DFT results

## ordered Sn0.8Ge0.2Se in I4, tetragonal
r²SCAN+SOC results
remark: The undoped crystal's own electrons and holes change the coefficient by 10 μV/K or more up to 10¹⁹ per cm³ at 600 K and up to 10²⁰ at 900 K, and the second set's often at heavier doping and lower temperature too. Those values hang on the gap, and on giving electrons and holes the same relaxation time. r2SCAN usually makes a gap too narrow. HSE06 gives these bands a gap of 0.34 eV
thermopower S (undoped, T = 300 K): -70 μV K⁻¹
thermopower S (undoped, T = 600 K): -27 μV K⁻¹
thermopower S (undoped, T = 900 K): 0 μV K⁻¹

## BeCdGe2P4 in I-4
HSE06+SOC results
Sa (undoped, 900 K): -92 μV K⁻¹
thermopower S (undoped, c direction, 900 K): 64 μV K⁻¹

## strontium copper indium nitride (Sr8Cu3In4N5) in Immm, orthorhombic
r²SCAN+SOC results
remark: The undoped crystal's own electrons and holes change the coefficient by 10 μV/K or more up to 10²⁰ per cm³ at 300 K, up to 10²⁰ at 600 K and up to 10²¹ at 900 K, and the second set's often at heavier doping and lower temperature too. Those values, of which some even have their sign reversed, hang on the overlap, and on giving electrons and holes the same relaxation time. r2SCAN can close a real gap
thermopower S (undoped, c direction, 300 K): 69 μV K⁻¹
thermopower S (undoped, c direction, 600 K): 53 μV K⁻¹
thermopower S (undoped, c direction, 900 K): 17 μV K⁻¹

## InAlSe2 in C2/c
r²SCAN+SOC results
remark: The undoped crystal's own electrons and holes change the coefficient by 10 μV/K or more up to 10¹⁸ per cm³ at 600 K and up to 10¹⁹ at 900 K, and the second set's often at heavier doping and lower temperature too. Those values, of which some even have their sign reversed, hang on the gap, and on giving electrons and holes the same relaxation time. r2SCAN usually makes a gap too narrow. HSE06 gives these bands a gap of 0.56 eV
thermopower S (undoped, best-conducting direction, 300 K): -502 μV K⁻¹
thermopower S (undoped, best-conducting direction, 600 K): -307 μV K⁻¹
thermopower S (undoped, best-conducting direction, 900 K): -250 μV K⁻¹
intrinsic thermopower along the second most conductive direction at 300 K: 119 μV K⁻¹
intrinsic thermopower along the second most conductive direction at 600 K: 108 μV K⁻¹
intrinsic thermopower along the second most conductive direction at 900 K: 106 μV K⁻¹

## barium copper phosphide (Ba2Cu3P4) in Ibam, orthorhombic
r²SCAN+SOC results
remark: The undoped crystal's own electrons and holes change the coefficient by 10 μV/K or more up to 10²¹ per cm³ at 300 K, up to 10²¹ at 600 K and up to 10²¹ at 900 K, and the second set's often at heavier doping and lower temperature too. Those values, of which some even have their sign reversed, hang on the overlap, and on giving electrons and holes the same relaxation time. r2SCAN can close a real gap. HSE06 gives these bands no gap
thermopower S (undoped, c direction, 300 K): -1 μV K⁻¹
thermopower S (undoped, c direction, 600 K): 1 μV K⁻¹
thermopower S (undoped, c direction, 900 K): 4 μV K⁻¹

## barium germanide (Ba2Ge) in Pnma, orthorhombic
r²SCAN+SOC results
remark: The undoped crystal's own electrons and holes change the coefficient by 10 μV/K or more up to 10¹⁸ per cm³ at 300 K, up to 10¹⁹ at 600 K and up to 10²⁰ at 900 K, and the second set's often at heavier doping and lower temperature too. Those values, of which some even have their sign reversed, hang on the gap, and on giving electrons and holes the same relaxation time. r2SCAN usually makes a gap too narrow. HSE06 gives these bands a gap of 0.33 eV
Sa (undoped, 300 K): -239 μV K⁻¹
Sa (undoped, 600 K): -103 μV K⁻¹
Sa (undoped, 900 K): -74 μV K⁻¹
intrinsic Seebeck coefficient along the b axis at 300 K: 55 μV K⁻¹
intrinsic Seebeck coefficient along the b axis at 600 K: 35 μV K⁻¹

## strontium calcium antimonide (SrCa8Sb6) in R-3, rhombohedral
r²SCAN+SOC results
Sa (undoped, 900 K): -159 μV K⁻¹
thermopower S (undoped, c direction, 900 K): 321 μV K⁻¹

## Bi2SSe2 in R-3m, rhombohedral
HSE06+SOC results
thermopower S (undoped, T = 300 K): -92 μV K⁻¹
thermopower S (undoped, T = 600 K): -75 μV K⁻¹
thermopower S (undoped, T = 900 K): -57 μV K⁻¹